Simulation summary

* MgCdO2 [R-3m], temperature: 300: HSE06 hybrid DFT lattice thermal conductivity in its best direction at 300 K by the Boltzmann equation in HSE06 8.21 W/(m K), mean lattice thermal conductivity with one isotope of each element at 300 K by the Boltzmann equation in HSE06 8.13 W/(m K), share of the heat-carrying phonons' scattering that is by four-phonon collisions at 300 K by the Boltzmann equation in HSE06 8.4 %, free path beyond which half of the heat is carried at 300 K by the Boltzmann equation in HSE06 18.6 nm, lattice thermal conductivity along a at 300 K by the Boltzmann equation in HSE06 8.21 W/(m K), lattice thermal conductivity along b at 300 K by the Boltzmann equation in HSE06 8.21 W/(m K)
* WAlGe [P3_212]: r2SCAN meta-GGA plasma frequency 2.86 eV, rms Fermi velocity 2.74 ×10⁵ m/s, resistivity times mean free path 18.5 ×10⁻¹⁶ Ω m², lowest plasma frequency 2.38 eV, highest plasma frequency 3.65 eV, resistivity times mean free path along best axis 12.8 ×10⁻¹⁶ Ω m²
* InGa2N3 [Cc]: r2SCAN + spin-orbit coupling (remark: The undoped crystal's own electrons and holes change the coefficient by 10 μV/K or more up to 10¹⁸ per cm³ at 900 K, and the second set's often at heavier doping and lower temperature too. Those values hang on the gap, and on giving electrons and holes the same relaxation time. r2SCAN usually makes a gap too narrow. HSE06 gives these bands a gap of 1.92 eV) undoped Seebeck coefficient (900 K) -455 μV/K
* Ba6Mg7F26 [Immm], at a temperature of 300 K: r2SCAN meta-GGA cubic forces at classical thermal displacements percent of harmonic 19, four phonon percent of heat carrying phonons scattering 26, tunnelling percent of conductivity 59
* Cr3Mn [P4/mmm]: r2SCAN meta-GGA log moment slope with log volume 1.60, hydrostatic bulk modulus 64.1 GPa
* Cu5Au4Zn [C2/m]: r2SCAN meta-GGA (remark: metallic, and in good metals electrons carry most of the heat) bulk over shear modulus 4.25, longitudinal sound speed 3.84 km/s, transverse sound speed 1.63 km/s, mean sound speed 1.84 km/s, Debye temperature 226 K, minimum lattice thermal conductivity 0.67 W/(m K)
* KNa2Ag3P2 [R-3m]: HSE06 hybrid DFT calculated band gap 1.14 eV
* C11H16NO5P [P2_1]: HSE06 hybrid DFT calculated least direct gap 5.17 eV, calculated band gap with spin-orbit coupling 5.17 eV
* CO2 [R-3m], pressure: 1.5 GPa: rSCAN calculated band gap 7.35 eV
* monoclinic Al2O3(100)/body-centered cubic Nb(110): r2SCAN+rVV10 (remark: this method missed its lab check) static permittivity of the film's bulk crystal along the normal 8.03, electronic permittivity of the film's bulk crystal along the normal 3.01
* amorphous Ca36Al33Si31 oxide: r2SCAN+rVV10 (remark: a learned potential made the glass) Cahill-Pohl minimum thermal conductivity at 300 K 1.1 W/(m K), Cahill-Pohl minimum thermal conductivity at high temperature 1.3 W/(m K), longitudinal speed of sound 6.01 km/s, transverse speed of sound 3.32 km/s
* Sc2NiCu2 [I4/mmm]: MACE-MPA-0 (machine-learned potential) elastic constant C44 43.55 GPa, Poisson's ratio (Hill average) 0.319, longitudinal speed of sound in a polycrystal 5.124 km/s, transverse speed of sound in a polycrystal 2.640 km/s, elastic Debye temperature 352.9 K